DFT results

orthorhombic Ca$_2$HfO$_4$ (space group Pbam) / HSE06 (on a learned potential's structures, which DFT didn't relax again where its forces were small, with any size correction from that potential's own relaxations, and in HSE06's lattice) / copper interstitial migration energy along the most favorable pathway (HSE06): 0.158 eV